Q: What does r²SCAN+rVV10 give for TaFeSe₂ [P2₁/c]?
A: The shortest Fe–Fe distance is 2.34 angstrom, the NN Fe–Se separation is 2.42 angstrom and the NN Fe–Ta separation is 2.60 angstrom.

Task: estimate the r²SCAN+U+rVV10 result for MoRbCl₆ [C2/c].
Answer: NN Mo–Cl separation 2.33 angstrom and NN Rb–Cl separation 3.43 angstrom

Task: estimate the DFT (r2SCAN) result for ordered Ga₀.₅Al₀.₅As₀.₅P₀.₅ [R3m].
Answer: NN Al–P separation 2.37 angstrom, NN Ga–P separation 2.40 angstrom and NN Al–As separation 2.43 angstrom

Task: estimate the DFT (r2SCAN) result for AuIrHf₂ [P4/mmm].
Answer: NN Hf–Ir separation 2.82 angstrom and NN Hf–Au separation 2.96 angstrom

Task: estimate the r²SCAN+U result for Mn₆O₇F₅ [P1].
Answer: NN Mn–O separation 1.80 angstrom and NN Mn–F separation 1.85 angstrom

Q: What does DFT (r2SCAN) give for GaCoFeSi [F4̄3m]?
A: The NN Co–Ga separation is 2.43 angstrom, the NN Fe–Ga separation is 2.43 angstrom and the NN Fe–Si separation is 2.43 angstrom.

Task: estimate the r²SCAN+rVV10 result for InRhCa₂ [Cm].
Answer: NN Rh–In separation 2.70 angstrom and NN Ca–Rh separation 2.87 angstrom

Task: estimate the r²SCAN+rVV10 result for SrRa₃Po₄ [Cmmm].
Answer: NN Sr–Po separation 3.51 angstrom and NN Ra–Po separation 3.61 angstrom

Q: What does DFT (r2SCAN) give for ErCrO4(OH) [P21/c]?
A: The NN O–H separation is 0.97 angstrom, the NN Cr–O separation is 1.62 angstrom and the NN Er–O separation is 2.23 angstrom.

Q: What does r²SCAN+U give for NaMnAsO4 [Pnma]?
A: The NN As–O separation is 1.68 angstrom, the NN Mn–O separation is 2.12 angstrom and the NN Na–O separation is 2.33 angstrom.

Q: What does r²SCAN+U give for MnGeF₆ [R3̄]?
A: The NN Ge–F separation is 1.80 angstrom and the NN Mn–F separation is 2.12 angstrom.

Q: What does DFT (r2SCAN) give for Ca₂SiO₃Cl₂ [I4/m]?
A: The NN Si–O separation is 1.60 angstrom, the NN Ca–O separation is 2.31 angstrom and the NN Ca–Cl separation is 2.79 angstrom.